Calculated properties

Formula; Space group; Method; Calculated fundamental gap including spin–orbit effects [eV]
BiSbAs; Cm; HSE06; 0.00